Crystal & Symmetry & Method & Remark & Result \\
\hline
YLuF6 & Fm-3m & GGA-PBEsol & - & unit cell volume (Z = 4) 632.7 Å³ \\
Ag1 Hf2 & I4/mmm & HISS & - & volume of the unit cell (Z = 2) 124.7 Å³ \\
Au8 Ta1 W1 & Cmmm & GGA-PBEsol & - & unit cell volume (Z = 2) 335.8 Å³ \\
SnCd2Zn3Te6 & P3m1 & GGA-PBEsol & - & cell volume V (Z = 1) 387.3 Å³; volume per atom 32.28 Å³ \\
In1 Mg3 & Cmmm & r²SCAN & - & unit cell volume 181.3 Å³; number of atoms in the cell 8; volume per atom 22.66 Å³ \\
Nb3Si2 & P4/mbm & optB88-vdW & - & unit cell volume 161.8 Å³; number of atoms in the cell 10 \\
Sc4Co3Cu & P4/mmm & GGA-PBEsol & - & volume of the conventional unit cell 120.4 Å³; number of formula units Z 1 \\
Bi1 Zr3 & Pm-3m & r²SCAN & - & unit-cell volume (4 atoms) 91.96 Å³ \\
Cu12 Y1 & I4/mmm & r²SCAN & - & unit cell volume (26 atoms) 335.4 Å³; volume per atom 12.90 Å³ \\
Y2O2Te & I4/mmm & GGA-PBE & - & volume of the conventional unit cell 194.0 Å³; number of formula units Z 2 \\
Mg3 N2 Se2 V1 & P21/c & r²SCAN+rVV10 & - & unit cell volume 1026 Å³; number of atoms in the cell 64 \\
Tb2Sc2Ge2H3 & I4/mmm & r²SCAN & - & unit cell volume (18 atoms) 280.8 Å³ \\
SiO2 (silicon dioxide) & I-42d & HISS & - & unit cell volume (Z = 4) 185.9 Å³; volume per atom 15.49 Å³ \\
Hf1 La2 N2 S2 & P-6m2 & r²SCAN & - & conventional cell volume 141.5 Å³; number of formula units Z 1 \\
Ca1 Fe1 O6 Y2 & R-3 & MACE-MPA-0 (machine-learned potential) & - & cell volume (hexagonal axes, Z = 3) 391.8 Å³ \\
CuYSn & P63mc & GGA-PBEsol & - & cell volume V 124.8 Å³; number of formula units Z 2 \\
As1 Na1 O1 Sr2 & P4/mmm & HSE12s & - & conventional cell volume 112.8 Å³; number of atoms in the cell 5 \\
Co1 In1 Mg2 & Cmcm & r²SCAN & - & unit cell volume 307.2 Å³; number of formula units Z 4 \\
Cu16 Mg7 O32 V1 & Cm & r²SCAN+U & - & cell volume (112 atoms) 1249 Å³; volume per atom 11.15 Å³ \\
O6 Pb2 Sn1 Zr1 & P4/mmm & LDA & - & unit cell volume 134.4 Å³; number of formula units Z 1 \\
As1 Be2 Ca1 P1 & I4mm & r²SCAN & - & cell volume V (Z = 2) 165.7 Å³ \\
P12 Rh4 Sr1 & Im-3 & GGA-PBE & - & volume of the conventional unit cell 538.6 Å³; number of formula units Z 2 \\
Ge2 Hf1 Si2 Ti3 & Pmmm & BLYP & - & conventional cell volume 139.7 Å³; number of formula units Z 1 \\
ordered Mg0.5Zn0.5O & P-4m2 & BLYP & - & cell volume V (4 atoms) 50.99 Å³; volume per atom 12.75 Å³ \\
Cu2 I4 Zn1 & I-42m & GFN1-xTB (tight binding) & - & conventional cell volume 458.8 Å³; number of atoms in the cell 14; volume per atom 32.77 Å³ \\
Ir4 Rh5 Ta4 & I4/m & r²SCAN & - & unit-cell volume 391.0 Å³; number of atoms in the cell 26 \\
perovskite-type rubidium niobate & Amm2 & SevenNet-l3i5 (machine-learned potential) & - & cell volume V 144.6 Å³; number of formula units Z 2 \\
Ba1 Ir1 Ni1 O6 Sr1 & F-43m & LDA & doubtful: the cell isn't fully relaxed & unit cell volume 476.7 Å³; number of atoms in the cell 40 \\
Au1 Fe1 Sb4 & P21/c & r²SCAN & - & unit-cell volume 271.7 Å³; number of formula units Z 2; volume per atom 22.64 Å³ \\
Tl2S & R3 & LDA & - & cell volume V (hexagonal axes, Z = 27) 2152 Å³; volume per atom 26.57 Å³ \\
calcite-type scandium borate & - & LDA & - & volume of the conventional unit cell (hexagonal axes, 30 atoms) 290.8 Å³; volume per atom 9.693 Å³ \\
Ni1 W2 & I4/mcm & GGA-PBEsol & - & volume of the conventional unit cell (12 atoms) 166.5 Å³ \\